First-principles data

r²SCAN run on half-Heusler MgPdSb [F-43m] finished: heat capacity Cv at 50 K = 24.6 J/(mol K), heat capacity Cv at 100 K = 51.0 J/(mol K), heat capacity Cv at 200 K = 67.2 J/(mol K), heat capacity Cv at 298 K = 71.1 J/(mol K), heat capacity Cv at 600 K = 73.8 J/(mol K), heat capacity Cv at 1000 K = 74.4 J/(mol K)
PBEsol+DMFT run on CIn2Mo2 [P63/mmc, No. 194] finished: electronic specific heat coefficient = 5.480 mJ/(mol K²)
r²SCAN+rVV10, harmonic, at constant volume run on CdHgSeTe [R3m, No. 160] finished: molar heat capacity at constant volume at 298 K (harmonic, r²SCAN) = 97.2 J/(mol K)
r²SCAN run on Ag2Ca3Mg7 [R-3m, No. 166] finished: E above hull = 34 meV atom⁻¹, atomization energy per atom = 2.14 eV per atom, N(EF) = 0.55 per eV per atom, unrenormalised electronic heat capacity coefficient = 15.5 mJ/(mol K²), crystal density = 2.73 g cm⁻³
r²SCAN run on Al2MgPd [Cmcm, No. 63] finished: E above hull = 5 meV atom⁻¹, atomization energy per atom = 3.79 eV per atom, N(EF) = 0.28 per eV per atom, unrenormalised electronic heat capacity coefficient = 2.64 mJ/(mol K²), crystal density = 4.48 g cm⁻³
a learned potential, harmonic, at constant volume, without any electrons' part, on a structure that the potential relaxed and DFT didn't run on ClH2NRb2 [P21/m, No. 11] finished: lattice specific heat Cv at 298 K (harmonic phonons, ML potential) = 112.8 J/(mol K)
r²SCAN run on Mg2Mn12P7 [P-6, No. 174] finished: E above hull = 30 meV atom⁻¹, atomization energy per atom = 3.69 eV per atom, N(EF) = 0.31 per eV per atom, unrenormalised electronic heat capacity coefficient = 15.3 mJ/(mol K²), crystal density = 5.50 g cm⁻³
a learned potential, harmonic, at constant volume, without any electrons' part, on a structure that the potential relaxed and DFT didn't run on AlN [Pbam] finished: lattice specific heat Cv at 298 K (harmonic phonons, ML potential) = 29.6 J/(mol K) [experiment: AlN (wurtzite, P63mc): heat capacity = 30.1 J/(mol K) (298 K)]
PBEsol+DMFT run on Co3Pt2Cu [C2/m], -1.5% biaxial strain in the (001) plane finished: electronic specific heat coefficient = 109.32 mJ/(mol K²)
PBEsol+DMFT run on Sc3Pd2Pt [P4/mmm] finished: electronic specific heat coefficient = 8.460 mJ/(mol K²)
PET-OMAD-S (machine-learned potential) run on Mg5STe4 [I-4m2, No. 119] finished: lowest Γ-point phonon frequency excluding acoustic modes (imaginary reported as negative) = 37.22 1/cm, mean coefficient of linear thermal expansion at room temperature = 2.825 10⁻⁶/K, mean Gruneisen parameter ⟨γ⟩ (300 K) = 0.255, Cp at room temperature = 232.9 J/(mol K), absolute entropy at 298.15 K = 374.6 J/(mol K)
r²SCAN run on Ge3Y2Zn [Pnma, No. 62] finished: E above hull = 4 meV atom⁻¹, atomization energy per atom = 4.29 eV per atom, N(EF) = 0.17 per eV per atom, unrenormalised electronic heat capacity coefficient = 2.40 mJ/(mol K²), crystal density = 6.09 g cm⁻³
r²SCAN run on CuMg3Zn2 [Cmcm, No. 63] finished: E above hull = 92 meV atom⁻¹, atomization energy per atom = 2.05 eV per atom, N(EF) = 0.28 per eV per atom, unrenormalised electronic heat capacity coefficient = 4.02 mJ/(mol K²), crystal density = 4.29 g cm⁻³
r²SCAN run on AlSiZr2 [Pmmn, No. 59] finished: E above hull = 27 meV atom⁻¹, atomization energy per atom = 5.69 eV per atom, N(EF) = 0.48 per eV per atom, unrenormalised electronic heat capacity coefficient = 4.48 mJ/(mol K²), crystal density = 5.25 g cm⁻³
PBEsol+DMFT run on CN2V3 [Ima2, No. 46] finished: electronic specific heat coefficient = 4.410 mJ/(mol K²)
r²SCAN run on Cr4MgS8 [F-43m, No. 216] finished: E above hull = 81 meV atom⁻¹, atomization energy per atom = 4.02 eV per atom, N(EF) = 0.22 per eV per atom, unrenormalised electronic heat capacity coefficient = 6.9 mJ/(mol K²), crystal density = 3.32 g cm⁻³